Simulation summary

* orthorhombic Bi1 Mg1 Sb1 Sr2 (Cmc2_1): r²SCAN+rVV10 and r²SCAN maximum e_33 over all directions 0.73 C/m², maximum longitudinal piezoelectric strain coefficient 40.8 pC/N, maximum shear piezoelectric charge constant 49.5 pC/N, hydrostatic d coefficient magnitude 14.8 pC/N, largest longitudinal piezoelectric voltage constant 228 mV m/N, square of the maximum thickness-mode electromechanical coupling factor 10.5 %
* rhombohedral Cr2 Mn1 Ni1 O6 (R3): r²SCAN+U and HSE06 maximum e_33 over all directions 0.31 C/m², maximum longitudinal piezoelectric strain coefficient 1.3 pC/N, maximum shear piezoelectric charge constant 2.5 pC/N, hydrostatic d coefficient magnitude 0.1 pC/N, largest longitudinal piezoelectric voltage constant 12.8 mV m/N, square of the maximum thickness-mode electromechanical coupling factor 0.2 %
* orthorhombic Ge1 K1 N1 O1 (Pca2_1): r2SCAN maximum e_33 over all directions 0.10 C/m², maximum longitudinal piezoelectric strain coefficient 1.6 pC/N, maximum shear piezoelectric charge constant 2.9 pC/N, hydrostatic d coefficient magnitude 0.5 pC/N, largest longitudinal piezoelectric voltage constant 27.9 mV m/N, square of the maximum thickness-mode electromechanical coupling factor 0.1 %